SrCuTeF (P4/nmm), N on Te's site, in the growth that favours it most by r²SCAN with HSE06 band edges → formation energy with Fermi level at valence band top (charge +1) 4.06 eV, formation energy with Fermi level at valence band top (charge 0) 3.92 eV, formation energy with Fermi level at valence band top (charge -1) 4.61 eV
LaSbS$_2$Br$_2$ (P2$_1$/c), La antisite on the Sb site, 4e (0.23, 0.05, 0.96), under optimal growth conditions for forming this defect by r²SCAN+rVV10 with HSE06 band edges (remark: further charges may be stable) → formation energy with Fermi level at valence band top (charge +2) -1.40 eV, formation energy with Fermi level at valence band top (charge 0) 0.34 eV
defect chalcopyrite ZnGa$_2$Te$_4$ (I-4), Si replacing Ga, 2b site (0, 0, 0.5), under growth conditions most favorable to the defect by r²SCAN+rVV10 with HSE06 band edges → formation energy with Fermi level at valence band top (charge +1) -0.23 eV, formation energy with Fermi level at valence band top (charge 0) 1.38 eV, formation energy with Fermi level at valence band top (charge -1) 2.76 eV
RbTmP4O12 (P21/c), Tm vacancy, in the growth that favours it most by r²SCAN with HSE06 band edges (remark: further charges may be stable) → formation energy with Fermi level at valence band top (charge -1) 8.53 eV, formation energy with Fermi level at valence band top (charge -2) 9.60 eV, formation energy with Fermi level at valence band top (charge -3) 13.47 eV
KBi2CuS4 (Cmc21), interstitial H, in the growth that favours it most by r²SCAN with HSE06 band edges (remark: further charges may be stable) → formation energy with Fermi level at valence band top (charge +1) 0.13 eV, formation energy with Fermi level at valence band top (charge -1) 3.01 eV
zircon-type YAsO$_4$ (I4$_1$/amd), Mg replacing Y, at the chemical potential limit most favorable to the defect by r²SCAN with HSE06 band edges (remark: further charges may be stable) → formation energy with Fermi level at valence band top (charge 0) 2.54 eV, formation energy with Fermi level at valence band top (charge -1) 4.04 eV
SnS$_2$ (Fd-3m), P replacing S, at the chemical potential limit most favorable to the defect by r²SCAN with HSE06 band edges (remark: further charges may be stable) → formation energy with Fermi level at valence band top (charge +2) 0.02 eV, formation energy with Fermi level at valence band top (charge +1) 1.23 eV, formation energy with Fermi level at valence band top (charge 0) 1.79 eV, formation energy with Fermi level at valence band top (charge -1) 3.01 eV
monoclinic HfO$_2$, interstitial C atom, at the chemical potential limit most favorable to the defect by r²SCAN with HSE06 band edges (remark: further charges may be stable) → formation energy with Fermi level at valence band top (charge +4) -4.72 eV, formation energy with Fermi level at valence band top (charge +1) 2.51 eV, formation energy with Fermi level at valence band top (charge 0) 6.04 eV
Pb2(BO3)Br (P321), Bi on Pb's site, in the growth that favours it most by r²SCAN with HSE06 band edges (remark: further charges may be stable) → formation energy with Fermi level at valence band top (charge +1) -1.63 eV, formation energy with Fermi level at valence band top (charge 0) 1.57 eV, formation energy with Fermi level at valence band top (charge -1) 4.72 eV
CaH$_2$P$_2$O$_7$ (C2/c), Na replacing Ca, at the chemical potential limit most favorable to the defect by r²SCAN with HSE06 band edges (remark: further charges may be stable) → formation energy with Fermi level at valence band top (charge 0) 0.91 eV, formation energy with Fermi level at valence band top (charge -1) 3.36 eV
CrVO4-type InPO$_4$, Nd replacing In, at the chemical potential limit most favorable to the defect by r²SCAN with HSE06 band edges → formation energy with Fermi level at valence band top (charge 0) 1.11 eV
SrCaTeSe (R3m), N replacing Se, at the chemical potential limit most favorable to the defect by r²SCAN+rVV10 with HSE06 band edges (remark: further charges may be stable) → formation energy with Fermi level at valence band top (charge +1) 2.71 eV, formation energy with Fermi level at valence band top (charge 0) 2.25 eV, formation energy with Fermi level at valence band top (charge -1) 2.95 eV
Zr3O3N2 (Cmcm), Al on Zr's site, site 4c at 0 0.19 0.25, in the growth that favours it most by r²SCAN with HSE06 band edges (remark: further charges may be stable) → formation energy with Fermi level at valence band top (charge 0) 3.76 eV, formation energy with Fermi level at valence band top (charge -1) 4.42 eV
YBiO3 (R3c), Pb on Bi's site, in the growth that favours it most by r²SCAN with HSE06 band edges (remark: further charges may be stable) → formation energy with Fermi level at valence band top (charge -1) 1.95 eV
CdAs$_2$ (I4$_1$22), S replacing As, at the chemical potential limit most favorable to the defect by r²SCAN+rVV10 with HSE06 band edges (remark: further charges may be stable) → formation energy with Fermi level at valence band top (charge +1) 0.53 eV, formation energy with Fermi level at valence band top (charge 0) 1.45 eV, formation energy with Fermi level at valence band top (charge -1) 3.15 eV
LaSb$_3$Te$_6$ (P2$_1$/m), interstitial Te, at the chemical potential limit most favorable to the defect by r²SCAN+rVV10 with HSE06 band edges → formation energy with Fermi level at valence band top (charge +2) 0.96 eV, formation energy with Fermi level at valence band top (charge +1) 1.25 eV, formation energy with Fermi level at valence band top (charge 0) 1.21 eV, formation energy with Fermi level at valence band top (charge -1) 2.40 eV, formation energy with Fermi level at valence band top (charge -2) 2.92 eV